Calculations on Ir2SnP (P21/c, No. 14) with DFT-r2SCAN (remark: metallic, and in good metals electrons carry most of the heat) yield a B/G of 1.57, a longitudinal elastic wave velocity (v_l) of 4.02 km s⁻¹, a transverse elastic wave velocity v_t of 2.36 km s⁻¹, an average speed of sound of 2.62 km s⁻¹, a θ_D of 304 K and a κ_L,min of 0.74 W m-1 K-1. Calculations on ordered MgIn3.75Ga0.25 (P4/mmm, No. 123) with DFT-r2SCAN (remark: metallic, and in good metals electrons carry most of the heat) yield a B/G of 4.63, a longitudinal elastic wave velocity (v_l) of 3.00 km s⁻¹, a transverse elastic wave velocity v_t of 1.23 km s⁻¹, an average speed of sound of 1.39 km s⁻¹, a θ_D of 143 K and a κ_L,min of 0.36 W m-1 K-1. With r²SCAN+U, we obtain for MoSiP3O11 (R-3c) a B/G of 1.48, a longitudinal elastic wave velocity (v_l) of 5.28 km s⁻¹, a transverse elastic wave velocity v_t of 3.15 km s⁻¹, an average speed of sound of 3.49 km s⁻¹, a θ_D of 442 K and a κ_L,min of 1.2 W m-1 K-1. Calculations on ReTe2 (P-1, No. 2) with r²SCAN+rVV10 yield a B/G of 1.67, a longitudinal elastic wave velocity (v_l) of 2.89 km s⁻¹, a transverse elastic wave velocity v_t of 1.67 km s⁻¹, an average speed of sound of 1.85 km s⁻¹, a θ_D of 186 K and a κ_L,min of 0.40 W m-1 K-1. Calculations on Sc4Pt3Ge (R-3m, No. 166) with DFT-r2SCAN (remark: metallic, and in good metals electrons carry most of the heat) yield a B/G of 3.76, a longitudinal elastic wave velocity (v_l) of 4.32 km s⁻¹, a transverse elastic wave velocity v_t of 1.91 km s⁻¹, an average speed of sound of 2.16 km s⁻¹, a θ_D of 245 K and a κ_L,min of 0.66 W m-1 K-1. With DFT-r2SCAN, we obtain for Ca3GaO (Pm-3m, No. 221) (remark: metallic, and in good metals electrons carry most of the heat) a B/G of 1.33, a longitudinal elastic wave velocity (v_l) of 5.99 km s⁻¹, a transverse elastic wave velocity v_t of 3.67 km s⁻¹, an average speed of sound of 4.05 km s⁻¹, a θ_D of 432 K and a κ_L,min of 0.95 W m-1 K-1. With DFT-r2SCAN, we obtain for MnCo2Ni8 (C2/m, No. 12) (remark: metallic, and in good metals electrons carry most of the heat) a B/G of 2.05, a longitudinal elastic wave velocity (v_l) of 6.16 km s⁻¹, a transverse elastic wave velocity v_t of 3.35 km s⁻¹, an average speed of sound of 3.74 km s⁻¹, a θ_D of 503 K and a κ_L,min of 1.5 W m-1 K-1. With DFT-r2SCAN, we obtain for BaMg6In6 (Immm, No. 71) (remark: metallic, and in good metals electrons carry most of the heat) a B/G of 1.57, a longitudinal elastic wave velocity (v_l) of 3.93 km s⁻¹, a transverse elastic wave velocity v_t of 2.31 km s⁻¹, an average speed of sound of 2.56 km s⁻¹, a θ_D of 260 K and a κ_L,min of 0.55 W m-1 K-1. Calculations on Fe2AuAl (I4/mmm, No. 139) with DFT-r2SCAN (remark: metallic, and in good metals electrons carry most of the heat) yield a B/G of 3.58, a longitudinal elastic wave velocity (v_l) of 4.57 km s⁻¹, a transverse elastic wave velocity v_t of 2.06 km s⁻¹, an average speed of sound of 2.33 km s⁻¹, a θ_D of 289 K and a κ_L,min of 0.84 W m-1 K-1. With r²SCAN+rVV10, we obtain for C12H30N4O4 (P-1) a B/G of 2.65, a longitudinal elastic wave velocity (v_l) of 4.57 km s⁻¹, a transverse elastic wave velocity v_t of 2.29 km s⁻¹, an average speed of sound of 2.57 km s⁻¹, a θ_D of 389 K and a κ_L,min of 1.3 W m-1 K-1. With DFT-r2SCAN, we obtain for Fe2RuZnC (P4/mmm) (remark: metallic, and in good metals electrons carry most of the heat) a B/G of 2.00, a longitudinal elastic wave velocity (v_l) of 6.23 km s⁻¹, a transverse elastic wave velocity v_t of 3.41 km s⁻¹, an average speed of sound of 3.81 km s⁻¹, a θ_D of 499 K and a κ_L,min of 1.4 W m-1 K-1. Calculations on La2Ag3Zn4Al (P-4m2, No. 115) with DFT-r2SCAN (remark: metallic, and in good metals electrons carry most of the heat) yield a B/G of 5.07, a longitudinal elastic wave velocity (v_l) of 3.69 km s⁻¹, a transverse elastic wave velocity v_t of 1.46 km s⁻¹, an average speed of sound of 1.65 km s⁻¹, a θ_D of 179 K and a κ_L,min of 0.49 W m-1 K-1. Calculations on Sr2YCu2MnO7 (Ima2) with r²SCAN+U yield a B/G of 1.96, a longitudinal elastic wave velocity (v_l) of 6.22 km s⁻¹, a transverse elastic wave velocity v_t of 3.43 km s⁻¹, an average speed of sound of 3.82 km s⁻¹, a θ_D of 485 K and a κ_L,min of 1.3 W m-1 K-1. With DFT-r2SCAN, we obtain for Y2AuZn (P4/mmm) (remark: metallic, and in good metals electrons carry most of the heat) a B/G of 1.95, a longitudinal elastic wave velocity (v_l) of 4.05 km s⁻¹, a transverse elastic wave velocity v_t of 2.23 km s⁻¹, an average speed of sound of 2.49 km s⁻¹, a θ_D of 261 K and a κ_L,min of 0.59 W m-1 K-1. With DFT-r2SCAN, we obtain for Sr2Ni5B4 (C2/m, No. 12) (remark: metallic, and in good metals electrons carry most of the heat) a B/G of 1.91, a longitudinal elastic wave velocity (v_l) of 5.93 km s⁻¹, a transverse elastic wave velocity v_t of 3.29 km s⁻¹, an average speed of sound of 3.67 km s⁻¹, a θ_D of 468 K and a κ_L,min of 1.3 W m-1 K-1. Calculations on Pd6SnSbTe (I4mm, No. 107) with DFT-r2SCAN (remark: metallic, and in good metals electrons carry most of the heat) yield a B/G of 2.98, a longitudinal elastic wave velocity (v_l) of 4.07 km s⁻¹, a transverse elastic wave velocity v_t of 1.96 km s⁻¹, an average speed of sound of 2.20 km s⁻¹, a θ_D of 247 K and a κ_L,min of 0.63 W m-1 K-1. With DFT-r2SCAN, we obtain for Sc5As2P2 (Cmce, No. 64) (remark: metallic, and in good metals electrons carry most of the heat) a B/G of 1.75, a longitudinal elastic wave velocity (v_l) of 6.17 km s⁻¹, a transverse elastic wave velocity v_t of 3.52 km s⁻¹, an average speed of sound of 3.91 km s⁻¹, a θ_D of 437 K and a κ_L,min of 1.0 W m-1 K-1. Calculations on Pt7Cu2 (P-31m) with DFT-r2SCAN (remark: metallic, and in good metals electrons carry most of the heat) yield a B/G of 3.10, a longitudinal elastic wave velocity (v_l) of 4.34 km s⁻¹, a transverse elastic wave velocity v_t of 2.06 km s⁻¹, an average speed of sound of 2.32 km s⁻¹, a θ_D of 282 K and a κ_L,min of 0.79 W m-1 K-1. Calculations on SnTa3(PO4)6 (R3, No. 146) with DFT-r2SCAN yield a B/G of 1.57, a longitudinal elastic wave velocity (v_l) of 5.48 km s⁻¹, a transverse elastic wave velocity v_t of 3.21 km s⁻¹, an average speed of sound of 3.56 km s⁻¹, a θ_D of 437 K and a κ_L,min of 1.1 W m-1 K-1.